Computed values

Q: What does r2SCAN+U give for Rb4NaPu3O12 in C2/m?
A: The unit cell volume is 645.2 Å³ and the number of atoms in the cell is 40.

Task: estimate the PET-MAD-S 1.6+D3(BJ) (machine-learned potential) result for Na2PdC2 in P-3m1.
Answer: volume of the unit cell 86.81 Å³ and number of atoms in the cell 5

Task: estimate the HSE06 result for Mg2ScAl in P4/mmm.
Answer: unit-cell volume 82.43 Å³, number of formula units Z 1 and volume per atom 20.61 Å³

Q: What does r²SCAN give for GaAl3N4 in P3m1?
A: The unit cell volume is 85.20 Å³ and the number of formula units Z is 1.

Task: estimate the r2SCAN+D4 result for NbI3Br in C2/m.
Answer: unit cell volume 718.2 Å³ and number of atoms in the cell 20

Q: What does PBEsol give for CaAuCuSi2 in I-4m2?
A: The volume of the conventional unit cell is 171.2 Å³ and the number of atoms in the cell is 10.

Q: What does PBEsol give for SnIn in Imma?
A: The unit-cell volume (16 atoms) is 412.2 Å³.

Task: estimate the PBE result for Pb5S2I6 in C2/m.
Answer: volume of the conventional unit cell (26 atoms) 1016 Å³